K2HgF4 [Fdd2]; r²SCAN; computed VBM–CBM gap 3.06 eV
CuCrHfS4 [P2]; r²SCAN; computed smallest direct band-gap energy Eg,dir 1.10 eV; computed band gap with SOC 0.85 eV
tetragonal Mg2HgZnS4 [I-42m, tetragonal]; r2SCAN+rVV10; a-axis lattice thermal conductivity at room temperature (r2SCAN, phonon BTE) 4.06 W/m·K; component of the lattice thermal conductivity tensor along b at room temperature (DFT-r2SCAN, BTE) 4.06 W/m·K; κph ∥ c (300 K, BTE, r2SCAN) 2.73 W/m·K; phonon mean free path at which the normalized cumulative κL reaches 0.5 (BTE with r2SCAN, T = 300 K) 18.0 nm; r2SCAN-BTE orientationally averaged lattice thermal conductivity at room temperature in the isotopically pure limit 3.69 W/m·K; 4ph scattering rate Γ_4ph normalised by the total rate for heat-carrying modes at room temperature (BTE with r2SCAN force constants) 26.8 %
monoclinic PdTiSe2 [C2/m, monoclinic]; HSE06; computed single-layer band gap 1.22 eV